Task: estimate the DFT-r2SCAN result for ZnCdS2 [Ima2, #46].
Answer: cell volume V 716.0 Å³, number of formula units Z 8 and volume per atom 22.38 Å³